First-principles data

* Fe₃Al₂Si₄ (space group Cmcm, orthorhombic): r²SCAN orientation-averaged linear expansion coefficient α(300 K) 8.4 10⁻⁶/K, mean coefficient of linear thermal expansion from 300 to 1000 K 9.6 10⁻⁶/K, fully quasi-harmonic thermal expansion coefficient at 300 K 8.7 10⁻⁶/K, electronic thermal expansion coefficient α_el 0.1 10⁻⁶/K, mode-averaged Grüneisen parameter ⟨γ⟩ at T = 300 K 1.64, isochoric temperature derivative of pressure at 300 K 4.7 MPa/K
* GaAl₃O₆ (space group P1̄, triclinic): r²SCAN orientation-averaged linear expansion coefficient α(300 K) 4.6 10⁻⁶/K, mean coefficient of linear thermal expansion from 300 to 1000 K 6.4 10⁻⁶/K, fully quasi-harmonic thermal expansion coefficient at 300 K 4.7 10⁻⁶/K, mode-averaged Grüneisen parameter ⟨γ⟩ at T = 300 K 0.95, isochoric temperature derivative of pressure at 300 K 2.7 MPa/K, volumetric expansion from zero-point vibrations relative to the static lattice 0.83 % of volume
* tetragonal Ta₅Si₃: r²SCAN orientation-averaged linear expansion coefficient α(300 K) 5.8 10⁻⁶/K, mean coefficient of linear thermal expansion from 300 to 1000 K 6.3 10⁻⁶/K, fully quasi-harmonic thermal expansion coefficient at 300 K 5.9 10⁻⁶/K, mode-averaged Grüneisen parameter ⟨γ⟩ at T = 300 K 1.68, isochoric temperature derivative of pressure at 300 K 3.9 MPa/K, volumetric expansion from zero-point vibrations relative to the static lattice 0.30 % of volume; vs experimental value: linear thermal expansion coefficient = 8 10⁻⁶/K (T2, along c, 293 to 1273 K)
* GdScO₃ (space group Pnma, orthorhombic): r²SCAN orientation-averaged linear expansion coefficient α(300 K) 7.6 10⁻⁶/K, mean coefficient of linear thermal expansion from 300 to 1000 K 8.8 10⁻⁶/K, fully quasi-harmonic thermal expansion coefficient at 300 K 7.8 10⁻⁶/K, mode-averaged Grüneisen parameter ⟨γ⟩ at T = 300 K 1.48, isochoric temperature derivative of pressure at 300 K 3.9 MPa/K, volumetric expansion from zero-point vibrations relative to the static lattice 0.65 % of volume; vs experimental value: linear thermal expansion coefficient = 10.9 10⁻⁶/K (orthorhombic perovskite, single crystal)